Calculated properties

[DFT (r2SCAN)] Nb3TaTi (C2/m, No. 12): absorptive part of the interband relative permittivity at 3 eV = 17, absorptive part of the interband relative permittivity at 5 eV = 18
[DFT (r2SCAN)] CaGa3LaS7 (P2_1, No. 4) (remark: signs depend on the cell's orientation): ionic contribution to the Pockels coefficient r63 = 1.33 pm/V, ionic contribution to the Pockels coefficient r52 = 0.72 pm/V, ionic contribution to the Pockels coefficient r32 = -0.22 pm/V, ionic contribution to the Pockels coefficient r43 = -0.22 pm/V, ionic contribution to the Pockels coefficient r12 = -0.47 pm/V, ionic contribution to the Pockels coefficient r22 = -0.21 pm/V